Calculated properties

| formula | symmetry | theory | net moment per formula unit [μB] |
|---|---|---|---|
| Rb2SbBrCl4 | Cm, #8 | r2SCAN+rVV10 | 0.00 |